{"compound": "Zn₅Rh₂Ba₅", "space_group": "C2/m", "method": "r²SCAN", "unscreened Drude plasma frequency ħω_p [eV]": 2.66, "lowest bare plasma energy over all polarisations [eV]": 1.92, "energy of the lowest plasmon mode [eV]": 10.12, "plasmonic quality factor −ε1/ε2 at 633 nm": 0.30, "solar absorptance αs (opaque) [%]": 43, "light transmittance τv of a 10 nm layer [%]": 35}
{"compound": "Au₁₁Mg", "space_group": "Cmmm", "method": "r²SCAN", "unscreened Drude plasma frequency ħω_p [eV]": 7.44, "lowest bare plasma energy over all polarisations [eV]": 7.24, "plasmonic quality factor −ε1/ε2 at 633 nm": 4.0, "solar absorptance αs (opaque) [%]": 21, "light transmittance τv of a 10 nm layer [%]": 58, "hyperbolic spectral bandwidth Δ(ħω) [eV]": 0.00}
{"compound": "VPtSe₅", "space_group": "Cmcm", "method": "r²SCAN+rVV10", "unscreened Drude plasma frequency ħω_p [eV]": 3.17, "lowest bare plasma energy over all polarisations [eV]": 0.62, "energy of the lowest plasmon mode [eV]": 21.00, "solar absorptance αs (opaque) [%]": 52, "light transmittance τv of a 10 nm layer [%]": 29, "hyperbolic spectral bandwidth Δ(ħω) [eV]": 0.47}
{"compound": "RuFeV₂", "space_group": "P4/mmm", "method": "r²SCAN", "unscreened Drude plasma frequency ħω_p [eV]": 4.46, "lowest bare plasma energy over all polarisations [eV]": 4.26, "energy of the lowest plasmon mode [eV]": 12.68, "solar absorptance αs (opaque) [%]": 39, "light transmittance τv of a 10 nm layer [%]": 14, "hyperbolic spectral bandwidth Δ(ħω) [eV]": 0.00}
{"compound": "Al₅SrBa₄Ge", "space_group": "P6̄m2", "method": "r²SCAN", "unscreened Drude plasma frequency ħω_p [eV]": 2.17, "lowest bare plasma energy over all polarisations [eV]": 1.75, "energy of the lowest plasmon mode [eV]": 10.22, "solar absorptance αs (opaque) [%]": 48, "light transmittance τv of a 10 nm layer [%]": 25, "hyperbolic spectral bandwidth Δ(ħω) [eV]": 0.00}
{"compound": "Zn₂PdBa", "space_group": "R3̄m", "method": "r²SCAN", "unscreened Drude plasma frequency ħω_p [eV]": 4.74, "lowest bare plasma energy over all polarisations [eV]": 2.64, "energy of the lowest plasmon mode [eV]": 6.51, "plasmonic quality factor −ε1/ε2 at 633 nm": 0.80, "solar absorptance αs (opaque) [%]": 38, "light transmittance τv of a 10 nm layer [%]": 46}
{"compound": "Pt7InBi2P2", "space_group": "I4/mmm", "method": "r²SCAN", "unscreened Drude plasma frequency ħω_p [eV]": 4.45, "lowest bare plasma energy over all polarisations [eV]": 2.35, "energy of the lowest plasmon mode [eV]": 15.52, "plasmonic quality factor −ε1/ε2 at 633 nm": 0.07, "solar absorptance αs (opaque) [%]": 37, "light transmittance τv of a 10 nm layer [%]": 15}
{"compound": "RuMo₅V₆", "space_group": "Immm", "method": "r²SCAN", "unscreened Drude plasma frequency ħω_p [eV]": 6.64, "lowest bare plasma energy over all polarisations [eV]": 6.49, "energy of the lowest plasmon mode [eV]": 11.15, "plasmonic quality factor −ε1/ε2 at 633 nm": 0.04, "solar absorptance αs (opaque) [%]": 34, "light transmittance τv of a 10 nm layer [%]": 15}
{"compound": "In₂Ti₄BN", "space_group": "P3̄m1", "method": "r²SCAN", "unscreened Drude plasma frequency ħω_p [eV]": 3.18, "lowest bare plasma energy over all polarisations [eV]": 2.12, "energy of the lowest plasmon mode [eV]": 13.92, "solar absorptance αs (opaque) [%]": 46, "light transmittance τv of a 10 nm layer [%]": 24, "hyperbolic spectral bandwidth Δ(ħω) [eV]": 0.00}
{"compound": "SrY2Se3", "space_group": "Immm", "method": "r²SCAN+rVV10", "unscreened Drude plasma frequency ħω_p [eV]": 4.77, "lowest bare plasma energy over all polarisations [eV]": 4.21, "energy of the lowest plasmon mode [eV]": 2.24, "spectral width of the transmission window above the plasmon [eV]": 0.44, "plasmonic quality factor −ε1/ε2 at 633 nm": 1.2, "solar absorptance αs (opaque) [%]": 44}
{"compound": "MoNb₂Zr", "space_group": "Immm", "method": "r²SCAN", "unscreened Drude plasma frequency ħω_p [eV]": 6.12, "lowest bare plasma energy over all polarisations [eV]": 5.60, "energy of the lowest plasmon mode [eV]": 10.68, "plasmonic quality factor −ε1/ε2 at 633 nm": 0.15, "solar absorptance αs (opaque) [%]": 35, "light transmittance τv of a 10 nm layer [%]": 19}
{"compound": "Ga₂ZnAuLa", "space_group": "I4̄m2", "method": "r²SCAN", "unscreened Drude plasma frequency ħω_p [eV]": 5.53, "lowest bare plasma energy over all polarisations [eV]": 5.25, "energy of the lowest plasmon mode [eV]": 13.18, "solar absorptance αs (opaque) [%]": 41, "light transmittance τv of a 10 nm layer [%]": 25, "hyperbolic spectral bandwidth Δ(ħω) [eV]": 0.00}
{"compound": "SnIn₉Ca₂", "space_group": "P4/mmm", "method": "r²SCAN", "unscreened Drude plasma frequency ħω_p [eV]": 5.72, "lowest bare plasma energy over all polarisations [eV]": 5.00, "energy of the lowest plasmon mode [eV]": 11.46, "plasmonic quality factor −ε1/ε2 at 633 nm": 2.0, "solar absorptance αs (opaque) [%]": 15, "light transmittance τv of a 10 nm layer [%]": 18}
{"compound": "SnY", "space_group": "Pnma", "method": "r²SCAN", "unscreened Drude plasma frequency ħω_p [eV]": 3.41, "lowest bare plasma energy over all polarisations [eV]": 1.89, "energy of the lowest plasmon mode [eV]": 13.63, "solar absorptance αs (opaque) [%]": 51, "light transmittance τv of a 10 nm layer [%]": 28, "hyperbolic spectral bandwidth Δ(ħω) [eV]": 0.26}
{"compound": "Ti3NiAl2O", "space_group": "Fd-3m", "method": "r²SCAN", "unscreened Drude plasma frequency ħω_p [eV]": 1.76, "energy of the lowest plasmon mode [eV]": 17.10, "plasmonic quality factor −ε1/ε2 at 633 nm": 0.03, "solar absorptance αs (opaque) [%]": 45, "light transmittance τv of a 10 nm layer [%]": 29, "average interband contribution to Im(ε) in the 800–2500 nm range": 40}
{"compound": "Mo₄W₃Ta₄", "space_group": "C2/m", "method": "r²SCAN", "unscreened Drude plasma frequency ħω_p [eV]": 6.13, "lowest bare plasma energy over all polarisations [eV]": 5.42, "energy of the lowest plasmon mode [eV]": 15.13, "plasmonic quality factor −ε1/ε2 at 633 nm": 0.16, "solar absorptance αs (opaque) [%]": 34, "light transmittance τv of a 10 nm layer [%]": 18}
{"compound": "InCuY₂", "space_group": "Fm3̄m", "method": "r²SCAN", "unscreened Drude plasma frequency ħω_p [eV]": 2.88, "energy of the lowest plasmon mode [eV]": 12.31, "solar absorptance αs (opaque) [%]": 48, "light transmittance τv of a 10 nm layer [%]": 30, "average interband contribution to Im(ε) in the 800–2500 nm range": 31}
{"compound": "Y2ZrAlN", "space_group": "P4/mmm", "method": "r²SCAN", "unscreened Drude plasma frequency ħω_p [eV]": 3.96, "lowest bare plasma energy over all polarisations [eV]": 3.78, "energy of the lowest plasmon mode [eV]": 14.15, "solar absorptance αs (opaque) [%]": 49, "light transmittance τv of a 10 nm layer [%]": 19, "hyperbolic spectral bandwidth Δ(ħω) [eV]": 0.00}
{"compound": "AuNb₂Hf₂", "space_group": "I4/mmm", "method": "r²SCAN", "unscreened Drude plasma frequency ħω_p [eV]": 4.67, "lowest bare plasma energy over all polarisations [eV]": 3.71, "energy of the lowest plasmon mode [eV]": 12.87, "solar absorptance αs (opaque) [%]": 38, "light transmittance τv of a 10 nm layer [%]": 19, "hyperbolic spectral bandwidth Δ(ħω) [eV]": 0.00}
{"compound": "AlRuMo₂", "space_group": "Immm", "method": "r²SCAN", "unscreened Drude plasma frequency ħω_p [eV]": 5.77, "lowest bare plasma energy over all polarisations [eV]": 4.01, "energy of the lowest plasmon mode [eV]": 22.48, "solar absorptance αs (opaque) [%]": 42, "light transmittance τv of a 10 nm layer [%]": 14, "hyperbolic spectral bandwidth Δ(ħω) [eV]": 0.00}
{"compound": "Zn₄AgPdLa₂", "space_group": "Amm2", "method": "r²SCAN", "unscreened Drude plasma frequency ħω_p [eV]": 3.69, "lowest bare plasma energy over all polarisations [eV]": 3.01, "energy of the lowest plasmon mode [eV]": 12.05, "plasmonic quality factor −ε1/ε2 at 633 nm": 0.12, "solar absorptance αs (opaque) [%]": 38, "light transmittance τv of a 10 nm layer [%]": 24}
{"compound": "Zr₄BiN₂S", "space_group": "P6̄m2", "method": "r²SCAN", "unscreened Drude plasma frequency ħω_p [eV]": 4.02, "lowest bare plasma energy over all polarisations [eV]": 3.18, "energy of the lowest plasmon mode [eV]": 18.42, "plasmonic quality factor −ε1/ε2 at 633 nm": 0.21, "solar absorptance αs (opaque) [%]": 41, "light transmittance τv of a 10 nm layer [%]": 26}
{"compound": "CaLaAl2Si2", "space_group": "P-3m1", "method": "r²SCAN", "unscreened Drude plasma frequency ħω_p [eV]": 3.42, "lowest bare plasma energy over all polarisations [eV]": 3.06, "energy of the lowest plasmon mode [eV]": 13.70, "solar absorptance αs (opaque) [%]": 52, "light transmittance τv of a 10 nm layer [%]": 33, "hyperbolic spectral bandwidth Δ(ħω) [eV]": 0.00}
{"compound": "Ca2Pt5P2", "space_group": "P4/mmm", "method": "r²SCAN", "unscreened Drude plasma frequency ħω_p [eV]": 2.75, "lowest bare plasma energy over all polarisations [eV]": 2.62, "energy of the lowest plasmon mode [eV]": 13.97, "plasmonic quality factor −ε1/ε2 at 633 nm": 0.25, "solar absorptance αs (opaque) [%]": 39, "light transmittance τv of a 10 nm layer [%]": 19}
{"compound": "PdNa₂Cl₅", "space_group": "Cmcm", "method": "r²SCAN+rVV10", "unscreened Drude plasma frequency ħω_p [eV]": 2.35, "lowest bare plasma energy over all polarisations [eV]": 0.10, "energy of the lowest plasmon mode [eV]": 2.58, "threshold photon energy ħω_ib for interband absorption [eV]": 7.82, "spectral width of the transmission window above the plasmon [eV]": 5.24, "solar absorptance αs (opaque) [%]": 67}
{"compound": "In₅Au₄La", "space_group": "C2/m", "method": "r²SCAN", "unscreened Drude plasma frequency ħω_p [eV]": 4.73, "lowest bare plasma energy over all polarisations [eV]": 3.64, "energy of the lowest plasmon mode [eV]": 10.42, "plasmonic quality factor −ε1/ε2 at 633 nm": 0.52, "solar absorptance αs (opaque) [%]": 31, "light transmittance τv of a 10 nm layer [%]": 24}
{"compound": "Ta4Nb4Pt", "space_group": "I4/mmm", "method": "r²SCAN", "unscreened Drude plasma frequency ħω_p [eV]": 5.11, "lowest bare plasma energy over all polarisations [eV]": 4.70, "energy of the lowest plasmon mode [eV]": 13.71, "plasmonic quality factor −ε1/ε2 at 633 nm": 0.32, "solar absorptance αs (opaque) [%]": 33, "light transmittance τv of a 10 nm layer [%]": 19}
{"compound": "PtRhNi₂Si₂", "space_group": "P4mm", "method": "r²SCAN", "unscreened Drude plasma frequency ħω_p [eV]": 3.78, "lowest bare plasma energy over all polarisations [eV]": 3.63, "energy of the lowest plasmon mode [eV]": 20.38, "solar absorptance αs (opaque) [%]": 50, "light transmittance τv of a 10 nm layer [%]": 22, "hyperbolic spectral bandwidth Δ(ħω) [eV]": 0.00}
{"compound": "Pd4BiSb", "space_group": "C2/m", "method": "r²SCAN", "unscreened Drude plasma frequency ħω_p [eV]": 6.20, "lowest bare plasma energy over all polarisations [eV]": 5.95, "energy of the lowest plasmon mode [eV]": 15.54, "plasmonic quality factor −ε1/ε2 at 633 nm": 0.31, "solar absorptance αs (opaque) [%]": 35, "light transmittance τv of a 10 nm layer [%]": 29}
{"compound": "Zn₂SrLi₂Ge₂", "space_group": "R3̄m", "method": "r²SCAN", "unscreened Drude plasma frequency ħω_p [eV]": 2.73, "lowest bare plasma energy over all polarisations [eV]": 2.03, "energy of the lowest plasmon mode [eV]": 12.62, "solar absorptance αs (opaque) [%]": 59, "light transmittance τv of a 10 nm layer [%]": 28, "hyperbolic spectral bandwidth Δ(ħω) [eV]": 0.01}
{"compound": "MgAu5Zn", "space_group": "P4/mmm", "method": "r²SCAN", "unscreened Drude plasma frequency ħω_p [eV]": 7.67, "lowest bare plasma energy over all polarisations [eV]": 7.16, "plasmonic quality factor −ε1/ε2 at 633 nm": 2.3, "solar absorptance αs (opaque) [%]": 19, "light transmittance τv of a 10 nm layer [%]": 41, "hyperbolic spectral bandwidth Δ(ħω) [eV]": 0.00}
{"compound": "La5Al", "space_group": "Cmmm", "method": "r²SCAN", "unscreened Drude plasma frequency ħω_p [eV]": 3.46, "lowest bare plasma energy over all polarisations [eV]": 3.26, "energy of the lowest plasmon mode [eV]": 10.00, "plasmonic quality factor −ε1/ε2 at 633 nm": 0.73, "solar absorptance αs (opaque) [%]": 28, "light transmittance τv of a 10 nm layer [%]": 20}